amorphous In₀.₅₇Zn₀.₄₃Ox was studied in r2SCAN+rVV10 (remark: a learned potential made the glass), where its vibrational entropy at 300 K equals 2.79 k_B per atom and its zero-point energy (ZPE) equals 58.3 meV per atom.

amorphous Si₀.₅₃Zn₀.₃₈B₀.₀₉O₁.₅₈ was studied in r2SCAN+rVV10 (remark: a learned potential made the glass), where its vibrational entropy at 300 K equals 2.06 k_B per atom and its zero-point energy (ZPE) equals 92.8 meV per atom.

Within r2SCAN+rVV10, amorphous Al38Hf36La26 oxide (remark: a learned potential made the glass) is found to have a vibrational entropy at 300 K of 2.36 k_B per atom and a zero-point energy (ZPE) of 71.2 meV per atom.

Within DFT-r2SCAN, amorphous Zr₀.₆₃N₀.₃₇ (remark: a learned potential made the glass; some cells are partly ordered) is found to have a vibrational entropy at 300 K of 2.95 k_B per atom and a zero-point energy (ZPE) of 51.1 meV per atom.

amorphous Ni₀.₆₇W₀.₁₇Zr₀.₁₆ was studied in DFT-r2SCAN (remark: a learned potential made the glass; some cells are partly ordered), where its vibrational entropy at 300 K equals 3.97 k_B per atom and its zero-point energy (ZPE) equals 32.3 meV per atom.

Within r2SCAN+rVV10, amorphous lanthanum lutetium oxynitride (Lu/(La+Lu) = 0.23, N/(N+O) = 0.14) (remark: a learned potential made the glass) is found to have a vibrational entropy at 300 K of 3.27 k_B per atom and a zero-point energy (ZPE) of 48.1 meV per atom.

non-crystalline 60Ga₂O₃·40GeO₂ was studied in r2SCAN+rVV10 (remark: a learned potential made the glass), where its vibrational entropy at 300 K equals 2.26 k_B per atom and its zero-point energy (ZPE) equals 73.7 meV per atom.

Within DFT-r2SCAN, amorphous Ni₀.₆₄Ir₀.₁₈P₀.₁₈ (remark: a learned potential made the glass) is found to have a vibrational entropy at 300 K of 3.70 k_B per atom and a zero-point energy (ZPE) of 37.3 meV per atom.

Within DFT-r2SCAN, amorphous Fe₀.₄₁Zr₀.₁₉Co₀.₁₈P₀.₂₂ (remark: a learned potential made the glass) is found to have a vibrational entropy at 300 K of 3.50 k_B per atom and a zero-point energy (ZPE) of 39.0 meV per atom.

amorphous Ag₀.₁₅Si₀.₂₁Te₀.₅₆Se₀.₀₈ was studied in r2SCAN+rVV10 (remark: a learned potential made the glass), where its vibrational entropy at 300 K equals 5.29 k_B per atom and its zero-point energy (ZPE) equals 25.9 meV per atom.

Within r2SCAN+rVV10, amorphous Zn₀.₆₈Ge₀.₁₉In₀.₁₃O₁.₂₆ (remark: a learned potential made the glass) is found to have a vibrational entropy at 300 K of 2.71 k_B per atom and a zero-point energy (ZPE) of 62.9 meV per atom.

amorphous silicon-carbon-hydrogen (61 at.% Si, 5 at.% C and 34 at.% H, density 2.059 g/cm³) was studied in r2SCAN+rVV10 (remark: a learned potential made the glass; the alloy has partly unmixed), where its vibrational entropy at 300 K equals 1.94 k_B per atom and its zero-point energy (ZPE) equals 129 meV per atom.

Within DFT-r2SCAN, amorphous Fe₀.₇₇Mo₀.₁B₀.₁₃ (remark: a learned potential made the glass) is found to have a vibrational entropy at 300 K of 3.27 k_B per atom and a zero-point energy (ZPE) of 43.5 meV per atom.

amorphous carbon-hydrogen (65 at.% C and 35 at.% H, density 1.858 g/cm³) was studied in r2SCAN+rVV10 (remark: a learned potential made the glass), where its vibrational entropy at 300 K equals 0.653 k_B per atom and its zero-point energy (ZPE) equals 216 meV per atom.

amorphous As10Ge9In8Te73 was studied in r2SCAN+rVV10 (remark: a learned potential made the glass), where its vibrational entropy at 300 K equals 5.89 k_B per atom and its zero-point energy (ZPE) equals 18.8 meV per atom.

Within r2SCAN+rVV10, amorphous Ge₀.₁₉Te₀.₄₂S₀.₃₉ (remark: a learned potential made the glass; the alloy has partly unmixed) is found to have a vibrational entropy at 300 K of 4.80 k_B per atom and a zero-point energy (ZPE) of 31.2 meV per atom.